Simulation summary

crystal  symmetry  theory  result
Al3GaAs4  P3m1  PBE  volume of the conventional unit cell 188.8 Å³; number of formula units Z 1
KNa2PO4  I-42m  HSE06  volume of the conventional unit cell (Z = 2) 225.7 Å³; volume per atom 14.11 Å³
YZnNiGe2  I-4m2  r2SCAN  volume of the conventional unit cell 167.6 Å³; number of formula units Z 2; volume per atom 16.76 Å³
ordered Al0.5In0.5GaO3  R3  MACE-MPA-0 (machine-learned potential)  volume of the conventional unit cell (hexagonal axes) 312.1 Å³; number of atoms in the cell 30
Ir2PtNiSi4  Pm  PBEsol  volume of the conventional unit cell 110.7 Å³; number of formula units Z 1; volume per atom 13.84 Å³
Sr6Sn2NH  Fm-3m  r2SCAN  volume of the conventional unit cell (Z = 4) 1151 Å³
B2AlP2As  P3m1  PBEsol  volume of the conventional unit cell (Z = 1) 87.10 Å³; volume per atom 14.52 Å³
Pd4AuGa  Cmmm  r2SCAN  volume of the conventional unit cell 182.9 Å³; number of atoms in the cell 12